Calculated properties

Compound  Space group  Theory  Result
Ta3Ru  Fm-3m  r2SCAN meta-GGA  unit cell volume 266.8 Å³; number of formula units Z 4
Cs2AuSn2  I-4  r2SCAN meta-GGA  unit cell volume 891.6 Å³; number of atoms in the cell 20; volume per atom 44.58 Å³
F6PbSr  P42/mcm  r2SCAN meta-GGA  unit cell volume 248.2 Å³; number of atoms in the cell 16
AuGaTe2  I-42d  PET-OMat-S+D3(BJ) (machine-learned potential)  unit cell volume (16 atoms) 477.9 Å³